DFT results

| Crystal | Space group | Case | Method | DMFT gap in the paramagnetic phase [eV] | Correlation-induced mass enhancement calculated with DMFT | Coefficient of the T-linear electronic heat capacity per formula unit in DMFT [mJ/(mol K²)] | max. long-lived local moment mz (DMFT, PM phase) [μB] | Highest DMFT-calculated instantaneous local moment along the quantization axis [μB] |
|---|---|---|---|---|---|---|---|---|
| orthorhombic MnZr2B6 | Pbam, #55 | double counting: fixed, kelvin: 600 | PBEsol+DMFT at 600 K with a fixed double counting, paramagnetic | 0.0 | 1.30 | 8.3 | 0.40 | 1.92 |
| orthorhombic TlCo2Lu | Pmma, #51 | double counting: fixed, kelvin: 600 | PBEsol+DMFT at 600 K with a fixed double counting, paramagnetic | 0.0 | 2.03 | 35.5 | 0.78 | 1.57 |